Q: What does PET-OMat-S (machine-learned potential) give for VBC [P-6m2]?
A: The volume of the conventional unit cell is 23.20 Å³ and the number of atoms in the cell is 3.